Calculations on ZrTeSe2 (P2_1/m, #11) with r²SCAN+rVV10 yield a calculated Eg (monolayer) of 0.16 eV, a calculated smallest direct gap of the isolated layer of 0.22 eV and a calculated SOC-included band gap Eg of the monolayer of 0.21 eV.
Calculations on diffusion of Si-site Bi via Si vacancies in 4H-SiC (singly positive, unpaired electrons: 2) with DFT-HSE06 yield a highest transition-state energy among solute hops of 5.55 eV.
In experiments on ZnMoO4 (P2/c), the band gap is 3.22 eV (wolframite). Calculations on β-ZnMoO4 with GW (G₀W₀@r²SCAN) yield a calculated minimum direct energy gap of 3.65 eV, a renormalisation factor Z at the valence-band maximum of 0.74, a Z(CBM) of 0.77, a calculated band gap including spin-orbit coupling of 3.65 eV and a calculated lowest direct bandgap including spin-orbit interaction of 3.65 eV.
With r²SCAN+U, we obtain for Bi2CoAlO6 (R3, #146) a mean LO phonon frequency ωLO of 55 meV.
With DFT-r2SCAN, we obtain for the (10-14) surface of LuSc(BO3)2 (R-3, #148) a surface energy per unit area of 0.98 J/m^2.
Calculations on the (0 1 0) surface of ordered Ba0.2Sr0.8O (C2/m, #12) (film 5.5 angstroms in thickness) with rigid-ion Morse (force field) yield a surface energy per unit area of 1.06 J/m^2.
Calculations on H_i in Ca3Cd2O5 (Immm, #71) with a hydrogen-like model (on r²SCAN+rVV10's band mass) (remark: a hydrogen-like estimate) yield a distance of the deepest charge transition level from the closer band edge, calculated with DD-RSH-CAM of 0.02 eV and a DD-RSH-CAM donor ionization energy of interstitial hydrogen (level below EC) of 0.02 eV.
With DFT-r2SCAN, we obtain for amorphous SiO2/largely crystalline HfO2 with a mixed oxide layer of 50% Dy and 50% Ga (remark: a learned potential made the glass) a threshold-voltage change (ΔVTH) of -0.204 V, a Δt (thickness added to the stack) of 2.280 Å and an energy per cation relative to the crystalline oxide of 0.061 eV.
Calculations on LaYS3 (P21/m) (at 300 K) with DFT-r2SCAN yield a median mean free path of heat-carrying phonons of 21 nm, a median velocity of the phonons responsible for heat conduction of 2.3 km/s and a median relaxation time of heat-carrying phonons of 8.0 ps.
With DFT-r2SCAN, we obtain for NaLuO2 (P63/mmc) (at 6 GPa) a relative volume variation of -5.438 %.
Calculations on CuPtGaO4 (Imma) with DFT-HSE06 yield a calculated minimum direct energy gap of 1.63 eV, a calculated band gap including spin-orbit coupling of 1.43 eV and a calculated lowest direct bandgap including spin-orbit interaction of 1.65 eV.
With DFT-r2SCAN, we obtain for MnP-type RuAs a modulus of elasticity in shear of 85.3 GPa, a modulus of elasticity of 222 GPa, a Poisson's ratio (μ) of 0.30, a mass density of 9.60 g cm⁻³, a bulk modulus of elasticity of 187 GPa and a universal anisotropy index A^U of 0.17.
Calculations on Cs2Ti(IO3)6 (R-3) with DFT-r2SCAN yield a ΔEf of -0.90 eV per atom.
With r²SCAN+rVV10, we obtain for SiSeS (P2_1/c, #14) an upper limit of the phonon spectrum of 599 cm⁻¹, a highest LO phonon frequency at Γ of 599 cm⁻¹, a phonon band centre of 262 cm⁻¹, a Debye temperature θD from the average phonon frequency of 503 K, a largest gap in the vibrational density of states (VDOS) of 83 cm⁻¹ and a zero-point energy (ZPE) of 48.7 meV/atom.
Calculations on ordered Mg0.75Zn0.25O (P-6m2, #187) ([11-20] axis strained by +3%, remaining dimensions unchanged) with DFT-HSE06 yield a calculated direct gap Eg,dir of 4.393 eV.
Calculations on SrCaCdAsSb (Cmc2_1, #36) ([100] axis strained by +2%, remaining dimensions unchanged) with optB88-vdW yield a calculated direct gap Eg,dir of 0.556 eV.
With DFT-r2SCAN, we obtain for Hf3GeO8 (P-43m) a principal EFG component Vzz at the Hf site of -35.3 ×10²¹ V/m², a Hf quadrupolar asymmetry parameter ηQ of 0.00, a magnitude of e²qQ/h at the Hf site of 2875 MHz, a highest Hf NQR frequency of 616 MHz and a principal EFG component Vzz at the Ge site of 0.00 ×10²¹ V/m².
Calculations on MgZr2Cu6 (P6/mmm, #191) with DFT-r2SCAN yield a modulus of elasticity in shear of 37.1 GPa, a modulus of elasticity of 100 GPa, a Poisson's ratio (μ) of 0.35, a mass density of 7.29 g cm⁻³, a bulk modulus of elasticity of 104 GPa and a universal anisotropy index A^U of 0.36.
With DFT-r2SCAN, we obtain for BaYPd2Ga2 (P-3m1) a unit-cell parameter a of 4.504 Å, a c of 8.039 Å, a mass density of 6.803 g cm⁻³, an average nearest-neighbor distance of 2.830 Å and a smallest interatomic separation of 2.601 Å.
Calculations on H_i in polar orthorhombic ZrO2 with r²SCAN with HSE06 band edges yield an E(+/−) - E_VBM of 3.87 eV and an E_CBM - E(+/−) of 1.62 eV.
Calculations on V_Pd in La2Pd2O5 (P4_2/m, #84) with DFT-HSE06 (remark: further charges may be stable) yield an E(−/2−) - E_VBM of 0.75 eV and an E_CBM - E(−/2−) of 2.12 eV.
Calculations on interstitial H in rock-salt CdS (Fm-3m) with DFT-HSE06 yield an E(+/0) - E_VBM of 1.24 eV and an E_CBM - E(+/0) of 0.00 eV.
Calculations on Y2Sc3Pt4 (P2_1/c, #14) with DFT-r2SCAN yield a principal EFG component Vzz at the Y site of -2.10 ×10²¹ V/m² and an Y quadrupolar asymmetry parameter ηQ of 0.84.
Calculations on non-crystalline Ge0.13P0.1Te0.37S0.4 with r²SCAN+rVV10 (remark: a learned potential made the glass; the alloy has partly unmixed; this method failed its lab check; its conductivities tend to be low) yield a κAF at 100 K of 0.124 W/m-K, a κAF at 150 K of 0.133 W/m-K, a κAF at 200 K of 0.137 W/m-K, a κAF at 250 K of 0.140 W/m-K, a κAF at 400 K of 0.143 W/m-K and a κAF at 500 K of 0.143 W/m-K.